Task: estimate the r2SCAN meta-GGA result for Mg3IrO6 (R-3).
Answer: total magnetic moment 0.00 μB/formula unit

Task: estimate the DFT (PBE) result for CrRuB (Pmma).
Answer: total magnetic moment 0.00 μB/formula unit

Task: estimate the r2SCAN+U result for SrTi4O8 (P-1).
Answer: total magnetic moment 0.00 μB/formula unit

Task: estimate the rSCAN result for CuCoRhF6 (P312) (remark: another spin order may be lower).
Answer: total magnetic moment 3.00 μB/formula unit

Q: What does r2SCAN+rVV10 give for CaBe2Sb2 (P-3m1)?
A: The total magnetic moment is 0.00 μB/formula unit.

Task: estimate the r2SCAN0 result for SrTaF7 (P21/m).
Answer: total magnetic moment 0.00 μB/formula unit

Task: estimate the r2SCAN meta-GGA result for NbV2C2 (R-3m).
Answer: total magnetic moment 0.00 μB/formula unit

Task: estimate the r2SCAN meta-GGA result for LaCoO2F (P4/mmm).
Answer: total magnetic moment 0.00 μB/formula unit

Task: estimate the HSE06 hybrid DFT result for rosiaite-type lead metaantimonate.
Answer: total magnetic moment 0.00 μB/formula unit

Q: What does DFT (PBEsol) give for La3Al2Si2 (Immm) (remark: the magnetic order is undecided)?
A: The total magnetic moment is 0.43 μB/formula unit.

Q: What does DFT (PBEsol) give for Mn2Sb (dimanganese antimonide) (P-62m) (remark: another spin order may be lower)?
A: The total magnetic moment is 5.47 μB/formula unit.

Q: What does r2SCAN+U give for Ca3Fe2W2O12 (Pm)?
A: The total magnetic moment is 0.00 μB/formula unit.